- monoclinic Sn2GeSiO8 (#12): PET-OMAD-S (machine-learned potential) unit-cell volume 248.2 Å³, number of formula units Z 2
- rhombohedral Al7P2As4Sb (#160): GFN1-xTB (tight binding) unit-cell volume (hexagonal axes) 923.4 Å³, number of formula units Z 3, volume per atom 21.98 Å³